Computed values

Task: estimate the DFT-r2SCAN result for rhombohedral YOCl (space group #166).
Answer: cell volume (hexagonal axes) 358.9 Å³ and number of atoms in the cell 18

Q: What does DFT-r2SCAN give for orthorhombic Ca2PbMoO6 (space group #63)?
A: The unit cell volume (40 atoms) is 710.4 Å³ and the volume per atom is 17.76 Å³.

Task: estimate the DFT-r2SCAN result for tetragonal Ag5InSb (space group #123).
Answer: cell volume (7 atoms) 143.1 Å³ and volume per atom 20.45 Å³

Task: estimate the PET-OMat-S+D3(BJ) (machine-learned potential) result for monoclinic C10H16N4O4 (space group #14).
Answer: cell volume V 628.7 Å³ and number of formula units Z 2

Q: What does DFT-HSE06 give for La4Cu3Ge (space group Pmm2)?
A: The conventional cell volume (Z = 1) is 208.4 Å³.

Q: What does DFT-r2SCAN give for Co17Al15 (space group P4/mmm)?
A: The volume of the conventional unit cell (32 atoms) is 363.8 Å³.

Task: estimate the DFT-PBEsol result for cubic CrH3 (space group #221).
Answer: unit-cell volume (Z = 1) 19.86 Å³

Q: What does DFT-PBE give for cubic VN?
A: The volume of the unit cell (Z = 4) is 69.73 Å³ and the volume per atom is 8.717 Å³.

Q: What does DFT (LDA) give for inverse Heusler Mn2CoSb?
A: The volume of the unit cell is 201.6 Å³ and the number of formula units Z is 4.

Task: estimate the DFT (LDA) result for cubic Sc6TaSbO2 (space group #225).
Answer: volume of the unit cell (40 atoms) 651.1 Å³

Task: estimate the r²SCAN+rVV10 result for tetragonal Ta4WCr (space group #123).
Answer: cell volume V (Z = 1) 98.55 Å³

Q: What does AM05 give for hexagonal Mg3S2Te (space group #186)?
A: The volume of the unit cell (Z = 2) is 318.7 Å³.

Q: What does DFT-r2SCAN give for monoclinic HgTiO3 (space group #14)?
A: The cell volume is 278.2 Å³, the number of atoms in the cell is 20 and the volume per atom is 13.91 Å³.

Task: estimate the DFT-r2SCAN result for orthorhombic Ca8Rh3Pt2 (space group #65).
Answer: conventional cell volume 654.4 Å³ and number of atoms in the cell 26

Task: estimate the SCAN+rVV10 result for rhombohedral ReB3 (space group #166).
Answer: cell volume (hexagonal axes, 24 atoms) 215.6 Å³ and volume per atom 8.982 Å³

Q: What does PET-MAD-S 1.6 (machine-learned potential) give for rhombohedral RbBe2BO3F2 (space group #155)?
A: The volume of the conventional unit cell (hexagonal axes) is 337.8 Å³ and the number of formula units Z is 3.